DFT results

Formula & Space group & Method & Result \\
\hline
tetragonal YOs2Si2 & I4/mmm & r2SCAN+rVV10 & magnetic moment 0.00 μB/formula unit \\
hexagonal SrBe4TcO7 & P63mc & r2SCANh & magnetic moment 0.00 μB/formula unit \\
hexagonal LaNi4Cu & P-6m2 & DFT-PBEsol & magnetic moment per formula unit 0.55 μB \\
Zn2VO4 & Imma & r2SCAN+rVV10 & total spin moment 0.00 μB/formula unit \\